Crystal & Symmetry & Theory & Result \\
\hline
monoclinic Na2SrNpBr8 & P2/m & r2SCAN+U & conventional cell volume 419.3 Å³; number of atoms in the cell 12; volume per atom 34.94 Å³ \\
cubic La3TiO & Pm-3m & DFT-PBEsol & conventional cell volume 122.1 Å³; number of formula units Z 1 \\
tetragonal Na2Tl & I4/mmm & DFT-r2SCAN & conventional cell volume 172.4 Å³; number of formula units Z 2; volume per atom 28.74 Å³ \\
orthorhombic Mg2MoO5 & Cmcm & DFT-PBEsol & conventional cell volume 380.1 Å³; number of formula units Z 4; volume per atom 11.88 Å³ \\
rhombohedral Al2B3N5 & R3m & DFT-r2SCAN & conventional cell volume (hexagonal axes, Z = 3) 230.6 Å³ \\
wurtzite LiBr & P63mc & optB88-vdW & conventional cell volume (4 atoms) 103.2 Å³; volume per atom 25.80 Å³ \\
δ-Pd2Al3 & - & SG4 & conventional cell volume (Z = 1) 78.78 Å³ \\
monoclinic LiTlHgTe2 & C2/m & DFT-r2SCAN & conventional cell volume 632.3 Å³; number of atoms in the cell 20 \\
tetragonal NiAuTe & P4/nmm & DFT-PBEsol & conventional cell volume (Z = 2) 107.8 Å³ \\
orthorhombic Ag2PbTe3 & Immm & r2SCAN+rVV10 & conventional cell volume 325.6 Å³; number of formula units Z 2 \\
monoclinic Tl2FeP2O6 & C2/m & r2SCAN+U & conventional cell volume 308.9 Å³; number of atoms in the cell 22 \\
hexagonal BaSr2PN & P6_3/mmc & DFT-r2SCAN & conventional cell volume (30 atoms) 810.9 Å³ \\
cubic CdZnIn4O8 & F-43m & DFT (LDA) & conventional cell volume (56 atoms) 733.4 Å³ \\
Ir4NiSi2 & R-3m & PET-OMAD-S (machine-learned potential) & conventional cell volume (hexagonal axes, Z = 3) 282.4 Å³ \\
rhombohedral Ni2Mn5O12 & R-3 & DFT-PBE & conventional cell volume (hexagonal axes, Z = 3) 530.7 Å³ \\
cubic Ti2FeRh & Fm-3m & MACE-MPA-0 (machine-learned potential) & conventional cell volume 225.9 Å³; number of formula units Z 4; volume per atom 14.12 Å³ \\